Computed values

[PBEsol+DMFT] VW in Fd-3m, #227, (111) in-plane biaxial strain of +1.5%: Sommerfeld constant = 5.290 mJ/(mol K²)
[DFT-r2SCAN] lunar caustic (AgNO3) in R3c, #161: vib. entropy (50 K) = 25.5 J/(mol K), vib. entropy (100 K) = 57.0 J/(mol K), vib. entropy (200 K) = 102.0 J/(mol K), vib. entropy (298 K) = 133.5 J/(mol K), vib. entropy (600 K) = 200.0 J/(mol K), vib. entropy (1000 K) = 257.0 J/(mol K); vs experimental value: AgNO3 (Pbca): standard entropy = 140.92 J/(mol K) (298.15 K)
[DFT-r2SCAN] ZnCO3 in Pnma: vib. entropy (50 K) = 5.0 J/(mol K), vib. entropy (100 K) = 21.0 J/(mol K), vib. entropy (200 K) = 56.0 J/(mol K), vib. entropy (298 K) = 84.5 J/(mol K), vib. entropy (600 K) = 148.0 J/(mol K), vib. entropy (1000 K) = 204.5 J/(mol K); vs experimental value: ZnCO3 (R-3c): standard entropy = 82 J/(mol K) (298 K)
[PET-OMAD-S (machine-learned potential)] ScAlN2 in P-3m1: lowest optical-branch frequency at the BZ center (negative for an imaginary mode) = 121.7 cm^-1, mean linear expansion coefficient α at 300 K = 8.619 ppm/K, mean Gruneisen parameter ⟨γ⟩ (300 K) = 1.838, heat capacity at 300 K under constant pressure = 73.52 J/(mol K), entropy at 298.15 K = 58.04 J/(mol K)
[r2SCAN+rVV10] CdGaSbS in R3m, #160: vib. entropy (50 K) = 25.2 J/(mol K), vib. entropy (100 K) = 59.6 J/(mol K), vib. entropy (200 K) = 113.2 J/(mol K), vib. entropy (298 K) = 149.2 J/(mol K), vib. entropy (600 K) = 216.8 J/(mol K), vib. entropy (1000 K) = 267.2 J/(mol K)
[DFT-r2SCAN] barium vanadate chloride (Ba5V3O12Cl) in P6₃/m, #176: heat capacity Cv at 50 K = 124 J/(mol K), heat capacity Cv at 100 K = 244 J/(mol K), heat capacity Cv at 200 K = 357 J/(mol K), heat capacity Cv at 298 K = 416 J/(mol K), heat capacity Cv at 600 K = 485 J/(mol K), heat capacity Cv at 1000 K = 508 J/(mol K)
[DFT-r2SCAN] CrFe₂Pt in I4/mmm, #139: convex hull distance ΔE_hull = 41 meV/atom, atomisation energy per atom = 4.83 eV atom⁻¹, Fermi-level density of states = 0.52 per eV per atom, bare linear specific-heat coefficient γb = 4.96 mJ/(mol K²), calculated density = 11.21 g/cm3, ΔHf (incl. SOC) = -0.200 eV atom⁻¹
[DFT-r2SCAN] BaFeNiP₂ in I-4m2, #119: convex hull distance ΔE_hull = 0.0 meV/atom, atomisation energy per atom = 4.50 eV atom⁻¹, Fermi-level density of states = 0.49 per eV per atom, bare linear specific-heat coefficient γb = 5.80 mJ/(mol K²), calculated density = 5.59 g/cm3
[r2SCAN, harmonic, at constant volume] TaN in P-62m: r²SCAN-calculated harmonic lattice heat capacity Cv at 298 K = 35.8 J/(mol K); vs experimental value: heat capacity = 41 J/(mol K) (ε, hexagonal)
[DFT-r2SCAN] Pb₂BiUO₈ in Cmmm, #65: convex hull distance ΔE_hull = 85 meV/atom, atomisation energy per atom = 4.79 eV atom⁻¹, Fermi-level density of states = 0.22 per eV per atom, bare linear specific-heat coefficient γb = 6.2 mJ/(mol K²), calculated density = 8.83 g/cm3, ΔHf (incl. SOC) = -1.711 eV atom⁻¹
[DFT-r2SCAN] TaNbO2N2 in C2/m: vib. entropy (50 K) = 7.2 J/(mol K), vib. entropy (100 K) = 27.6 J/(mol K), vib. entropy (200 K) = 73.8 J/(mol K), vib. entropy (298 K) = 114.0 J/(mol K), vib. entropy (600 K) = 201.6 J/(mol K), vib. entropy (1000 K) = 274.2 J/(mol K)
[PBEsol+DMFT] (100)-oriented LaRhPtAl₂ surface in P4/nmm, #129, 4.3 Å thick: Sommerfeld constant = 6.610 mJ/(mol K²)